DFT-r2SCAN run on Sc9B (C2/m) (remark: the magnetic order is undecided) finished: net magnetic moment = 0.59 μB per atom
r2SCAN+rVV10 run on monoclinic C4H9ClO2S (P21/c) finished: distance to the next valence band = 0.00 eV
r2SCAN+rVV10 run on Cu(111) on Li2O(111) (antifluorite structure) (remark: this method failed a lab check: a work of adhesion's change between two substrates) finished: work of separation = 0.620 J/m², work of adhesion (at most twice the metal's surface energy) = 0.618 J/m², contact angle = 132 degrees
PET-MAD-S 1.6 (machine-learned potential) run on rhombohedral AuBiTe2 (R-3m) finished: lowest optical phonon at the zone centre (negative if imaginary) = 52.86 cm⁻¹